DFT results

Within BEEF-vdW, In3AlGaSb5 (Cm) is found to have a unit-cell volume (20 atoms) of 689.8 Å³.
AlGaCr₄C₂ (P-6m2, No. 187) was studied in DFT (r2SCAN), where its unit cell volume equals 90.40 Å³ and its number of formula units Z equals 1.
Within r2SCAN+rVV10, K₂TeS₂ (Cmc2₁, No. 36) is found to have a unit cell volume of 573.2 Å³, a number of formula units Z of 4 and a volume per atom of 28.66 Å³.
ordered In₀.₅Ga₀.₅P (R-3m, No. 166) was studied in DFT-PBEsol, where its cell volume (hexagonal axes) equals 220.2 Å³ and its number of atoms in the cell equals 12.
Ta2W3Si10 (C2/m) was studied in DFT (r2SCAN), where its cell volume equals 414.9 Å³, its number of formula units Z equals 2 and its volume per atom equals 13.83 Å³.
ordered PbZnS₁.₅Se₀.₅ (P3m1, No. 156) was studied in PET-OMat-S (machine-learned potential), where its unit-cell volume (8 atoms) equals 223.4 Å³.
BaSi₂ (P6₃mc, No. 186) was studied in PET-MAD-S 1.6 (machine-learned potential), where its cell volume V (Z = 2) equals 159.6 Å³ and its volume per atom equals 26.59 Å³.
AlFe₅Sb₂ (I4/mmm, No. 139) was studied in DFT (r2SCAN), where its cell volume (Z = 2) equals 264.2 Å³ and its volume per atom equals 16.51 Å³.
GaAlSc₂Mg₂O₈ (Pm, No. 6) was studied in PET-OMat-S (machine-learned potential), where its conventional cell volume equals 158.7 Å³ and its number of formula units Z equals 1.
GeSi7N16 (R-3) was studied in DFT (r2SCAN), where its conventional cell volume (hexagonal axes) equals 535.7 Å³, its number of formula units Z equals 3 and its volume per atom equals 7.440 Å³.
MoZnN₂ (P6₃/mmc, No. 194) was studied in DFT (r2SCAN), where its conventional cell volume equals 78.53 Å³ and its number of formula units Z equals 2.
Ta₂Ti₄O₁₃ (C2/c, No. 15) was studied in r2SCANh, where its unit cell volume equals 759.2 Å³, its number of formula units Z equals 4 and its volume per atom equals 9.990 Å³.
Within MACE-MPA-0 (machine-learned potential), ZnPb₂Se₃ (P3m1, No. 156) is found to have a volume of the unit cell of 402.0 Å³ and a number of atoms in the cell of 12.
Within DFT-PBE, Sr₃As₂O₈ (R-3m, No. 166) is found to have a unit-cell volume (hexagonal axes, Z = 3) of 563.2 Å³.
Ga2Al3Sb5 (Cm) was studied in PET-OMat-S (machine-learned potential), where its unit-cell volume equals 603.1 Å³ and its number of formula units Z equals 2.
CdKP (P4/nmm, No. 129) was studied in PBEsol+D3(BJ), where its cell volume V equals 140.8 Å³ and its number of atoms in the cell equals 6.
Within DFT (LDA), Pt2Al3 (P-3m1) is found to have a volume of the unit cell (5 atoms) of 77.57 Å³.
CaTiF6 (Fm-3m) was studied in r2SCAN+D3(BJ), where its cell volume V equals 556.0 Å³ and its number of formula units Z equals 4.
NaBF₄ (Pmn2₁, No. 31) was studied in DFT (r2SCAN), where its unit-cell volume equals 141.5 Å³, its number of formula units Z equals 2 and its volume per atom equals 11.79 Å³.
Within PET-MAD-S 1.6 (machine-learned potential), PtGeSe (P2₁3, No. 198) is found to have a cell volume (Z = 4) of 223.5 Å³.
CSi7 (P3m1) was studied in Tersoff (force field), where its volume of the unit cell (8 atoms) equals 138.3 Å³ and its volume per atom equals 17.29 Å³.
Within DFT (r2SCAN), Ga₄Au₈La (I4/mmm, No. 139) is found to have a volume of the unit cell (26 atoms) of 473.2 Å³ and a volume per atom of 18.20 Å³.
CuCo (Pm-3m, No. 221) was studied in DFT-PBEsol, where its conventional cell volume equals 21.73 Å³ and its number of atoms in the cell equals 2.
Ag₂KSbS₃ (P-1, No. 2) was studied in r2SCAN+rVV10, where its conventional cell volume (Z = 4) equals 679.0 Å³.